1. Nd(IO3)3 (P21/c, #14): r2SCAN shifted to the HSE06 gap refractive index at long wavelengths 2.01, electronic permittivity 4.05, refractive index at 589 nm 2.06, birefringence at long wavelengths 0.100, birefringence at 589 nm 0.111, Abbe number 28